orthorhombic AgAlTeSe (I2_12_12_1, No. 24), (110) surface plane, outermost layer AgAlTe2, subsurface Se, from the bulk band edges; r2SCAN+rVV10; conduction band minimum below the vacuum level 4.14 eV
monoclinic Na2SnZrSe3S (Pm, No. 6); DFT-HSE06; conduction-band effective mass 0.64 m0
RbSmSe2(0001) [R-3m]/zirconium disulfide (0001) [P-3m1] junction; r2SCAN+rVV10 with HSE06 band edges (remark: 4f levels left out); VBM of RbSmSe2 relative to ZrS2 1.39 eV; CBM of RbSmSe2 relative to ZrS2 2.23 eV
R-3m Bi(01-12) on Pm-3m ScPt3(110), fit 3; r2SCAN+rVV10; separation work 2.81 J/m^2; minimum atom–atom distance between film and substrate 2.73 Å; contact potential difference Φ(Bi) − Φ(ScPt3) -0.759 eV
monoclinic CuInSeS (Cc, No. 9), Se_S, under the most favorable growth conditions for the defect; r2SCAN with HSE06 band edges; E_form at the VBM (q = 0) 0.01 eV
tetragonal Ag2CdVTe4 (I-42m, No. 121), -1% strain applied along the [001] axis; DFT-PBEsol; volume per atom 30.4 A^3/atom
monoclinic KCaVBr6 (C2/c, No. 15); r2SCAN+U+rVV10 shifted to the HSE06 gap; direct absorption onset at α = 1 μm⁻¹ 2.88 eV; computed optical absorption onset relative to Eg 0.20 eV; direct absorption onset at α = 10 μm⁻¹ 4.79 eV; linear absorption coefficient (direct transitions, 589 nm) 0.00 per μm; η_max of an ideal 0.5 μm thick solar cell (direct transitions only) 4.5 %
orthorhombic CsKAu2F8 (Imm2, No. 44); DFT-r2SCAN; mean high-frequency relative permittivity 2.468; static refractive index n(0) averaged over directions 1.571
Ta3N5 (Cmcm); rev-vdW-DF2; computed smallest direct gap 1.451 eV
Sr39LaCu15CdO64 (P1); r2SCAN+U; heat of formation -2.32 eV/atom
orthorhombic Np2Rh3Ir3 (Pmmm, No. 47); DFT-r2SCAN; heat of formation -0.54 eV/atom
C10H8FeN4O2 (P-1); r2SCAN+rVV10 shifted to the HSE06 gap; principal refractive index at 589 nm (axis inclined 33° to c) 2.10; refractive index n at 28° from [010] (λ = 589 nm) 2.11; principal refractive index at 589 nm (axis inclined 59° to c) 2.41
gallium antimonide (110)–molybdenum interface; DFT-r2SCAN; energy per unit interface area 0.94 J/m^2
tetragonal Mg2NiCu4Zn (P4/mmm, No. 123); DFT-r2SCAN; unscreened plasma frequency 6.78 eV; √⟨v_F²⟩ 8.14 ×10⁵ m/s; ρ0 × λ 8.95 ×10⁻¹⁶ Ω m²; minimum plasma energy ħω_p 6.65 eV; plasma frequency along the direction where it is highest 6.85 eV; resistivity scaling figure of merit ρλ for the best axis 8.84 ×10⁻¹⁶ Ω m²
P42/mmc PtS(112) on I4122 CdAs2(100); r2SCAN+rVV10 with HSE06 band edges; VBM of PtS relative to CdAs2 -0.04 eV; CBM of PtS relative to CdAs2 0.62 eV
Sc4Te5Se (C2/m); r2SCAN+rVV10 (remark: may be too low, without LO-TO splitting); max. phonon frequency 273 cm-1
tetragonal RhAuIn4 (P4/mmm, No. 123); DFT-r2SCAN; computed band gap 0.00 eV
Al4GaNP4 (Imm2), +1% uniaxial strain along [001]; PBEsol+D3(BJ); conduction-band effective mass 0.19 m0
rhombohedral LaAlO3, F_O–H_i pair; DFT-HSE06; complex binding energy for F_O^{+1} + H_i^{+1} -> (F_O–H_i)^{+2} (energy released on pairing) -0.07 eV
tetragonal Na5Y4Si4O16F (I-4, No. 82); DFT-r2SCAN; mean on-site force constant Φii of Na 45 N/m; mean on-site force constant Φii of Y 246 N/m; mean on-site force constant Φii of Si 760 N/m; mean on-site force constant Φii of O 276 N/m; mean on-site force constant Φii of F 86 N/m
Ta3V2Mo (Cmmm); DFT-r2SCAN; heat of formation -0.08 eV/atom
tetragonal Nb2PdAu (P4/mmm, No. 123); DFT-r2SCAN; bulk modulus 200 GPa
monoclinic ErO(OH) (P2_1/m, No. 11); DFT-r2SCAN; mean atoms-in-molecules (AIM) charge on Er 2.20 e; mean atoms-in-molecules (AIM) charge on O -1.38 e; mean atoms-in-molecules (AIM) charge on H 0.56 e
orthorhombic Sc3AlO (Pmmm, No. 47); DFT-HSE06; computed band gap 0.00 eV